crystal & space group & case & functional & result & experiment \\
\hline
CaHfBr6 & P-31m & - & r2SCAN+rVV10 & field gradient Vzz (Ca) -2.02 ×10²¹ V/m²; field gradient's asymmetry (Ca) 0.00; quadrupole coupling size (Ca) 2.00 MHz; highest NQR line (Ca) 0.428 MHz; field gradient Vzz (Hf) -3.62 ×10²¹ V/m²; field gradient's asymmetry (Hf) 0.00 & - \\
KSn2MoF8 & P-1 & - & r2SCAN+U & mean Bader basin volume (K) 19.4 Å³; mean Bader basin volume (Sn) 22.0 Å³; mean Bader basin volume (Mo) 13.0 Å³; mean Bader basin volume (F) 15.0 Å³ & - \\
AgCl₆Cs₂In double perovskite & Fm3̄m & - & PBEsol & lowest optical phonon at the zone centre (negative if imaginary) 35.93 cm⁻¹ & - \\
SrMn2B6 & Immm & - & r2SCAN & field gradient Vzz (Sr) 9.33 ×10²¹ V/m²; field gradient's asymmetry (Sr) 0.49; quadrupole coupling size (Sr) 68.8 MHz; highest NQR line (Sr) 11.2 MHz; field gradient Vzz (Mn) -1.83 ×10²¹ V/m²; field gradient's asymmetry (Mn) 0.44 & - \\
La$_8$Co$_2$N & C2/m & - & r2SCAN & computed band gap 0.00 eV & - \\
rutile MnF$_2$ & - & - & OFR2 & formation energy -2.37 eV per atom & formation enthalpy -190 kcal/mol (298 K) \\
RhPtB & Pmn2$_1$ & - & r2SCAN & bulk modulus 252 GPa & - \\
GeP$_2$ & Pbam & Si$_{\mathrm{P}}$, site 4h at 0.11 0.61 0.5 & HSE06 & transition level above valence band (0/-1) 0.81 eV; transition level below conduction band (0/-1) 0.83 eV & - \\
Ti6Sb2S & P-62m & - & r2SCAN & quadrupole coupling size (S) 3.25 MHz; highest NQR line (S) 1.62 MHz & - \\
Cm$_2$SiO$_4$(CO$_3$) & P$\bar{1}$ & - & r2SCAN & distance to the next valence band of its spin 0.02 eV & - \\
Te & R-3 & interstitial Cu & HSE06 & transition level above valence band (+1/-1) 0.59 eV; transition level below conduction band (+1/-1) 0.30 eV & - \\
BaPt$_2$Sb$_2$ & C2/m & - & r2SCAN+rVV10 & density 10.67 g/cm³; energy above competing phases -52 meV/atom; cohesive energy 4.91 eV/atom; states at Fermi level 0.49 per eV per atom & - \\